triclinic Ge7Si25 (space group P1, #1), N replacing Ge (N_Ge), site 1a: 0.87 0.37 0.75; HSE06 (remark: further charges may be stable); (+/-) charge transition level above the VBM: 0.54 eV; (+/-) charge transition level below the CBM: 0.52 eV
monoclinic N10Si7Sr (space group Pc, #7), P replacing Si (P_Si), site 2a: 0.65 0.38 0.28; r2SCAN with HSE06 band edges (remark: further charges may be stable); (+/-) charge transition level above the VBM: 4.17 eV; (+/-) charge transition level below the CBM: 1.15 eV
monoclinic Mg3Sb2 (space group C2/m, #12); r2SCAN+rVV10; shortest Mg–Sb bond length: 2.74 Å
hexagonal Au5In (space group P-62m, #189); SevenNet-l3i5 (machine-learned potential); C44: 3.70 GPa; VRH Poisson's ratio: 0.466; polycrystalline longitudinal sound velocity: 2.778 km s⁻¹; polycrystalline transverse sound velocity: 0.700 km s⁻¹; θ_D^el: 89.40 K
trigonal CrNi3Sb4 (space group P-3m1, #164); r2SCAN+DMFT at 600 K with a fixed double counting; smaller of the magnetic-ion shares of the valence and conduction band edge states in DMFT, taken as 0 when no gap exists or a wide band sets it: 0.00 %
MoP (space group P-6m2); r2SCAN; phonon-limited basal-plane resistivity at room temperature: 12.47 μΩ-cm; c-axis electron-phonon resistivity at room temperature: 9.165 μΩ-cm; electron-phonon coupling constant λ: 0.281; mean free path l_e of conduction electrons at room temperature: 10.64 nm
tetragonal Ge5Ir4 (space group P-4c2, #116); r2SCAN; D_calc: 12.85 g/cm^3; decomposition energy ΔE_d (compound minus competing phases): -49 meV per atom; cohesive energy (E_coh): 5.68 eV/atom
tetragonal Bi3Na (space group P4/mmm, #123); r2SCAN; polarization-dependent reflectance difference (633 nm): 19 points
Mn5Si3-type Si3Y5(10-10) surface; r2SCAN; γ_surf: 1.4 J/m²
rhombohedral InPt2Sr (space group R-3m, #166); r2SCAN; bulk elastic modulus: 65 GPa
tetragonal Mn2NbTi3 (space group P4/mmm, #123); r2SCAN; unscreened plasma frequency: 4.87 eV; Fermi velocity v_F (rms): 3.87 ×10⁵ m/s; ρλ: 8.62 ×10⁻¹⁶ Ω m²; minimum plasma energy ħω_p: 3.17 eV; largest principal value of ω_p: 5.52 eV; ρ × λ (best axis): 6.73 ×10⁻¹⁶ Ω m²
ZrGe0.35Si0.65O4 (space group I4_1/a, #88), randomly substituted solid solution; HSE06; computed energy gap: 6.0 eV
hexagonal BaCl2, for T = 300 K; r2SCAN+rVV10; κ_L along a in a single 100 nm grain: 0.68 W/mK; lattice thermal conductivity along the b axis within a single 100 nm grain: 0.68 W/mK; κ_L along c in a single 100 nm grain: 0.74 W/mK
C38H32As2 (space group C2); r2SCAN+rVV10; average QTAIM charge of C: -0.09 e; average QTAIM charge of H: 0.04 e; average QTAIM charge of As: 0.93 e
orthorhombic FeNiPtTi (space group Pmmm, #47); r2SCAN; shortest Ni–Pt bond length: 2.63 Å; shortest Ti–Fe bond length: 2.63 Å
tetragonal AlBaGeZn2 (space group I4mm, #107); HISS+SOC; mean density of states in a window of roughly ±0.2 eV centred on E_F: 0.265 states/eV per atom